Calculated properties

| Crystal | Symmetry | Theory | Remark | Result |
|---|---|---|---|---|
| monoclinic MoSi₂O₆ | #15 | r2SCAN+U | - | total spin moment 2.00 μB per formula unit |
| monoclinic FeRu₅Sn₆ | #12 | BEEF-vdW | another spin order may be lower | magnetic moment 5.02 μB/formula unit |
| K2AgAsBr6 | Fm-3m | r2SCAN+rVV10 | - | magnetic moment 0.00 μB per formula unit |
| orthorhombic potassium metasilicate (K₂SiO₃) | #63 | HSE06 | - | M_tot 0.00 μB per formula unit |
| tetragonal strontium copper tungstate (Sr₂CuWO₆) | #139 | r2SCAN+U | - | total spin moment 0.00 μB/formula unit |
| rhombohedral LiHCl₂ | #166 | vdW-DF-cx | - | total magnetic moment 0.00 μB/formula unit |
| beta-tantalum oxide nitride | #14 | r2SCANh | - | net magnetic moment 0.00 μB/formula unit |
| cubic rhodium(IV) oxide (RhO₂) | #205 | r2SCAN | - | magnetic moment per formula unit 0.79 μB |
| triclinic Ag₂₃InBAs₇S₃₂ | #1 | r2SCANh | - | magnetic moment 0.00 μB per formula unit |
| orthorhombic Ba₂ScVO₆ | #36 | r2SCAN+rVV10 | - | net magnetic moment 0.00 μB per formula unit |
| monoclinic CsCa₈Ga₉Ta₂WSi₆O₄₂ | #5 | r2SCANh | - | magnetic moment 0.00 μB/formula unit |
| HoMnPS | P63mc | r2SCAN+rVV10 | 4f moments left out | magnetic moment per formula unit 0.00 μB |
| orthorhombic Ba₂InO | #63 | r2SCAN+rVV10 | - | net magnetic moment 0.00 μB/formula unit |
| cubic TiMoTc₂ | #225 | r2SCAN | - | magnetic moment 0.00 μB/formula unit |
| Ir2TaGa | I4/mmm | r2SCAN | - | total magnetic moment 0.00 μB/formula unit |
| trigonal PrIr₂O₆ | #162 | PBE | 4f moments left out | total magnetic moment 0.00 μB per formula unit |
| tetragonal CoPd₄Zn | #123 | r2SCAN | doubtful: the cell isn't fully relaxed; another spin order may be lower | net moment per formula unit 2.89 μB |
| EuCl3·6H2O | P2/c | r2SCAN+rVV10 | - | magnetic moment 6.00 μB per formula unit |
| trigonal CoRuO₂(BO₃) | #147 | r2SCAN+U | the magnetic order is undecided | magnetic moment 0.00 μB per formula unit |
| triclinic Y₁₁TcF₃₆ | #1 | r2SCAN | the magnetic order is undecided | magnetic moment 4.00 μB per formula unit |
| monoclinic Cs₆FeNiO₅ | #8 | r2SCAN | another spin order may be lower | net magnetic moment 2.00 μB per formula unit |
| LuFe2CoC | P4/mmm | rVV10 | doubtful: the result may owe much to the strain of another method's geometry; another spin order may be lower | magnetic moment 2.01 μB per formula unit |
| hexagonal Ni₇Sb | #187 | PBEsol | another spin order may be lower | total magnetic moment 1.76 μB/formula unit |
| ZnMo6S8 | P1 | r2SCAN | - | total spin moment per formula unit 0.00 μB |